First-principles data

Calculations on the (001) surface of CaYPt4Si4 in P4mm with DFT-r2SCAN yield a surface energy of 1.38 J/m^2.

With DFT-r2SCAN, we obtain for the (001) surface of BiTiNbO6 in Pna21 a surface energy of 0.79 J/m^2.

With DFT-PBEsol, we obtain for the (213) face of tetragonal AlBaGe₃ in I4mm, no. 107 a surface energy of 0.71 J/m^2.

With r2SCAN+D3(BJ)-ATM, we obtain for the (10-10) surface of Cs5CuAs2 in R-3m (7.1 Å film) (remark: doubtful: it includes the strain energy of another functional's geometry) a surface energy of 0.30 J/m^2.

With DFT-r2SCAN, we obtain for the (110) surface of Ba2BiScO6 in Fm-3m (ending in half a plane of O over Ba2BiScO2) a surface energy of 1.30 J/m^2.

With r2SCAN+rVV10, we obtain for the (100) surface of GaSb3O6 in P21/c a surface energy of 0.45 J/m^2.

Calculations on the (11-20) surface of CaHgI2 in R-3m (15.4 Å film) with WC yield a surface energy of 0.27 J/m^2.

Calculations on the (100) face of triclinic In₃Ca₈ in P1̄, no. 2 (outermost layer Ca, subsurface Ca and Ca₂In₂) with DFT-r2SCAN yield a surface energy of 0.67 J/m^2.

Calculations on the (10-10) surface of Sr2PtIn6 in P-3m1 (5.7 Å film) with DFT-PBEsol yield a surface energy of 0.57 J/m^2.

Calculations on the (210) face of tetragonal Nb₅Sb₄ in I4/m, no. 87 with r2SCAN+rVV10 (remark: perhaps lowered by a distortion) yield a surface energy of 1.22 J/m^2.

With DFT-r2SCAN, we obtain for the (113) surface of Ni5Si in P4/mmm a surface energy of 2.01 J/m^2.

With DFT-r2SCAN, we obtain for the (105) face of tetragonal Mn₄WSiB₂ in I4/mcm, no. 140 a surface energy of 2.27 J/m^2.

Calculations on the (110) face of monoclinic Ni₂Mn in C2/m, no. 12 with DFT-r2SCAN yield a surface energy of 2.39 J/m^2.

Calculations on the (100) face of orthorhombic Ga₂Zn₄Y in Cmmm, no. 65 (10.1 Å film) with DFT-r2SCAN yield a surface energy of 1.21 J/m^2.

Calculations on the (100) face of tetragonal BiNaSe₂ in P4₁2₁2, no. 92 with r2SCAN+rVV10 yield a surface energy of 0.38 J/m^2.

Calculations on the (001) face of orthorhombic MgSe₂O₅ (magnesium diselenite) in Pbcn, no. 60 with DFT-r2SCAN yield a surface energy of 0.31 J/m^2.

With DFT-r2SCAN, we obtain for the (201) face of monoclinic CoMnSi₂ in P2₁, no. 4 a surface energy of 1.82 J/m^2.

With DFT-r2SCAN, we obtain for the (110) face of cubic Hg₄Pt in Im3̄m, no. 229 (outermost layer a half layer of Hg, subsurface PtHg₂) a surface energy of 0.68 J/m^2.

With DFT-r2SCAN, we obtain for the (111) surface of Ca3LaCr2Ti2O12 in P1 a surface energy of 1.30 J/m^2.

Calculations on the (001) face of monoclinic Cu₄NiGe in P2₁/m, no. 11 (no spin) with DFT-r2SCAN yield a surface energy of 1.32 J/m^2.

With r2SCAN+rVV10, we obtain for the (001) face of tetragonal V₂ZnK₂O₇ in P4̄2₁m, no. 113 a surface energy of 0.47 J/m^2.

Calculations on the (10-13) surface of wurtzite BAs in P63mc with DFT-r2SCAN yield a surface energy of 1.65 J/m^2.

Calculations on the (0001) face of hexagonal AlNb₃C₂ in P6₃/mmc, no. 194 with DFT (LDA) yield a surface energy of 2.52 J/m^2.

Calculations on the (110) face of cubic SnCuRhTi in F4̄3m, no. 216 (4.4 Å film) with HISS+SOC (remark: doubtful: it includes the strain energy of another functional's geometry) yield a surface energy of 1.67 J/m^2.